formula	symmetry	functional	heat of formation [eV atom⁻¹]
CrFeP	P-62m	r²SCAN	-0.46
MgAs2Se4	C2/m	r²SCAN	-0.50
Mn4Ni4Pt5	I4/m	r²SCAN	-0.39
Mo3Al2Si4	C222	r²SCAN	-0.43
Pb6SnSe7	R-3m	r²SCAN	-0.64
Mg3Co4Ge3	P4/nmm	r²SCAN	-0.19
YRhPtAu	Pmmm	r²SCAN	-0.81
TaIrZn	P-62m	r²SCAN	-0.47
Be2GeON2	Cmc21	r²SCAN	-1.45
Na2LiAlI4	I4/mmm	WC	-1.07
InV(PO4)2	C2/m	r²SCAN+U	-2.46
Ca2GeS3	C2/c	SevenNet-l3i5 (machine-learned potential)	-1.46